Calculated properties

Q: What does CHGNet 0.3.0 (machine-learned potential) give for antiperovskite Ca3SnO (uniaxial [111] strain of -4.5%)?
A: The energy relative to the unstrained cell is 8.743 meV/atom and the uniaxial stress, positive in tension is -2.859 GPa.

Q: What does MACE-MPA-0+D3(BJ) (machine-learned potential) give for rhombohedral magnesium telluride MgTe (space group R-3m, no. 166) (+1% biaxial (0001) strain at constant perpendicular cell length)?
A: The energy relative to the unstrained cell is 1.801 meV/atom and the mean in-plane stress, positive in tension is 0.864 GPa.

Task: estimate the DFT (r2SCAN) result for tetragonal BiCuSeO (space group P4/nmm, no. 129) (+1.5% biaxial (001) strain at constant perpendicular cell length).
Answer: energy relative to the unstrained cell 5.139 meV/atom and mean in-plane stress, positive in tension 3.047 GPa

Q: What does MACE-MPA-0 (machine-learned potential) give for trigonal intermetallic Nb4CoPtAl6 (space group P-3m1, no. 164) (-2.4% biaxial (0001) strain at constant perpendicular cell length)?
A: The energy relative to the unstrained cell is 24.05 meV/atom and the mean in-plane stress, positive in tension is -11.23 GPa.

Task: estimate the DFT (r2SCAN) result for monoclinic indium titanium oxide In2Ti2O7 (space group C2/m, no. 12) (+2% biaxial (001) strain at constant perpendicular cell length) (remark: doubtful: two programs disagree under PBEsol).
Answer: energy relative to the unstrained cell 10.32 meV/atom

Task: estimate the DFT (PBEsol) result for In3Al2P2As3 (space group R3m) (-1% biaxial strain in the (0001) plane).
Answer: energy relative to the unstrained cell 2.176 meV/atom and mean in-plane stress, positive in tension -1.419 GPa

Task: estimate the DFT (PBEsol) result for CsSiS3 (space group P-1) (+0.75% uniaxial strain along [100]).
Answer: energy relative to the unstrained cell 0.389 meV/atom and uniaxial stress, positive in tension 0.600 GPa

Task: estimate the PET-OMat-S (machine-learned potential) result for tetragonal YC2 (space group I4/mmm) (-2% uniaxial strain along [110]).
Answer: energy relative to the unstrained cell 3.442 meV/atom and uniaxial stress, positive in tension -4.097 GPa

Q: What does PET-OMAD-S (machine-learned potential) give for hexagonal RbAlPH (space group P6_3mc, no. 186) (biaxial ε∥ = +1.5%, (0001) plane)?
A: The energy relative to the unstrained cell is 2.956 meV/atom and the mean in-plane stress, positive in tension is 1.450 GPa.

Task: estimate the HSE06+D3(BJ) result for monoclinic silver gold sulfide AgAuS2 (space group C2/m, no. 12) (+2% strain along [100], no Poisson relaxation).
Answer: energy relative to the unstrained cell 1.257 meV/atom and uniaxial stress, positive in tension 0.990 GPa

Task: estimate the GFN1-xTB (tight binding) result for hexagonal BP (space group P-6m2, no. 187) (uniaxial [1-100] strain of -2%).
Answer: energy relative to the unstrained cell 7.132 meV/atom and uniaxial stress, positive in tension -7.182 GPa

Task: estimate the rVV10 result for Hg2Te2Se3S (space group Cm) (-0.75% biaxial strain in the (001) plane).
Answer: energy relative to the unstrained cell 0.939 meV/atom and mean in-plane stress, positive in tension -0.727 GPa

Q: What does DFT (PBEsol) give for CaBeF4 (space group I41/a) (+5.4% shear strain between [110] and [001])?
A: The energy relative to the unstrained cell is 4.295 meV/atom and the shear stress is 2.354 GPa.

Task: estimate the MEAM (force field) result for monoclinic intermetallic NiAl3 (space group C2/m, no. 12) (uniaxial [100] strain of +1%).
Answer: energy relative to the unstrained cell 3.716 meV/atom and uniaxial stress, positive in tension 0.687 GPa

Task: estimate the MACE-MPA-0 (machine-learned potential) result for PtAg3Cu4 (space group Pmm2) (+1% biaxial strain in the (100) plane).
Answer: energy relative to the unstrained cell 0.925 meV/atom and mean in-plane stress, positive in tension 0.961 GPa

Q: What does DFT (r2SCAN) give for monoclinic cesium aluminum sulfide CsAlS2 (space group C2/c, no. 15) (+2.4% strain along [010], no Poisson relaxation)?
A: The energy relative to the unstrained cell is 1.255 meV/atom and the uniaxial stress, positive in tension is 0.519 GPa.

Task: estimate the MACE-MPA-0 (machine-learned potential) result for Ru3OsTe4Se4 (space group C2/m) (-0.75% uniaxial strain along [100]).
Answer: energy relative to the unstrained cell 0.386 meV/atom and uniaxial stress, positive in tension -0.769 GPa

Task: estimate the PET-OMat-S (machine-learned potential) result for SrSi2-type BaSi2 (biaxial ε∥ = -1.2%, (001) plane).
Answer: energy relative to the unstrained cell 1.518 meV/atom and mean in-plane stress, positive in tension -0.833 GPa

Q: What does MACE-MPA-0 (machine-learned potential) give for monoclinic hafnium titanium iridium oxide Hf2TiIrO8 (space group C2/m, no. 12) (biaxial ε∥ = -4.5%, (001) plane)?
A: The energy relative to the unstrained cell is 36.52 meV/atom and the mean in-plane stress, positive in tension is -10.67 GPa.

Q: What does MACE-MPA-0 (machine-learned potential) give for La3Tl3S3TeSe2 (space group Cm) (+1.8% shear strain between [100] and [010])?
A: The energy relative to the unstrained cell is 0.688 meV/atom and the shear stress is 0.378 GPa.

Q: What does MACE-MPA-0 (machine-learned potential) give for tetragonal intermetallic TiAu2 (space group I4/mmm, no. 139) (biaxial ε∥ = -2.4%, (100) plane)?
A: The energy relative to the unstrained cell is 9.637 meV/atom and the mean in-plane stress, positive in tension is -2.769 GPa.

Q: What does GFN1-xTB (tight binding) give for InAlP2 (space group P-4m2) (+0.5% biaxial strain in the (110) plane)?
A: The energy relative to the unstrained cell is 0.314 meV/atom and the mean in-plane stress, positive in tension is 0.420 GPa.

Task: estimate the DFT (r2SCAN) result for monoclinic ordered BeHg2Te0.5Se2.5 (space group Cm, no. 8) (biaxial ε∥ = -3%, (001) plane).
Answer: energy relative to the unstrained cell 15.71 meV/atom and mean in-plane stress, positive in tension -3.331 GPa

Q: What does MS-PBEl give for trigonal Sc2O2Se (space group P-3m1, no. 164) (-3% strain along [0001], no Poisson relaxation)?
A: The energy relative to the unstrained cell is 11.04 meV/atom and the uniaxial stress, positive in tension is -7.518 GPa.

Task: estimate the optPBE-vdW result for MgZn2Se3 (space group I-4m2) (-1% biaxial strain in the (001) plane).
Answer: energy relative to the unstrained cell 0.981 meV/atom and mean in-plane stress, positive in tension -0.622 GPa

Q: What does DFT-LDA give for rhombohedral Mg2Pb3S3Se2 (space group R-3m, no. 166) (biaxial ε∥ = -2%, (10-10) plane)?
A: The energy relative to the unstrained cell is 6.730 meV/atom and the mean in-plane stress, positive in tension is -2.387 GPa.

Q: What does SevenNet-0 (machine-learned potential) give for beta-Ga2Se3 (uniaxial [010] strain of +0.5%)?
A: The energy relative to the unstrained cell is 0.071 meV/atom and the uniaxial stress, positive in tension is 0.173 GPa.

Q: What does DFT (r2SCAN) give for Pb6SSe4Te (space group P3m1) (+2.4% biaxial strain in the (0001) plane)?
A: The energy relative to the unstrained cell is 7.485 meV/atom and the mean in-plane stress, positive in tension is 1.661 GPa.

Task: estimate the PET-MAD-S 1.6 (machine-learned potential) result for GaAlN2 (space group Cm) (-2.4% biaxial strain in the (001) plane, other dimensions held).
Answer: energy relative to the unstrained cell 19.00 meV/atom and mean in-plane stress, positive in tension -12.26 GPa

Q: What does PET-MAD-S 1.6 (machine-learned potential) give for NbW4Mo5 (space group P4/mmm) (+2% uniaxial strain along [001], other dimensions held)?
A: The energy relative to the unstrained cell is 6.633 meV/atom and the uniaxial stress, positive in tension is 6.684 GPa.

Q: What does DFT (r2SCAN) give for orthorhombic ordered Ti0.75Hf0.25C (space group Cmmm, no. 65) (biaxial ε∥ = -2%, (001) plane) (remark: doubtful)?
A: The energy relative to the unstrained cell is 16.16 meV/atom.

Q: What does DFT (PBEsol) give for Ba2GeO4 (space group I4/mmm) (+1% uniaxial strain along [001])?
A: The energy relative to the unstrained cell is 0.613 meV/atom and the uniaxial stress, positive in tension is 1.318 GPa.